Computed values

[DFT (PBE)] ThRu2Si2 [I4/mmm]: net spin moment = 0.0 μ_B/atom
[r2SCAN+rVV10] strontium pyrophosphate [C2/c]: net spin moment = 0.0 μ_B/atom
[r2SCAN meta-GGA] beryllium oxide [Pbam]: net spin moment = 0.0 μ_B/atom
[r2SCAN+D4] ThTe2Br2 [C2/m]: net spin moment = 0.0 μ_B/atom
[r2SCAN meta-GGA] La3Ce4Th4 [I4/mmm]: net spin moment = 0.0 μ_B/atom
[HSE06+D3] K5P3S8 [P1]: net spin moment = 0.0 μ_B/atom
[r2SCAN meta-GGA] Li7Ag5Se6 [P1]: net spin moment = 0.0 μ_B/atom
[r2SCAN meta-GGA] LiNbCo2H6 [Fm-3m]: net spin moment = 0.1 μ_B/atom
[r2SCAN meta-GGA] Ti2Nb2Ga [I4/mmm]: net spin moment = 0.4 μ_B/atom
[r2SCAN+rVV10] AgGaCl5 [I-4]: net spin moment = 0.0 μ_B/atom
[r2SCANh] CaCuO2Br [Cmcm]: net spin moment = 0.0 μ_B/atom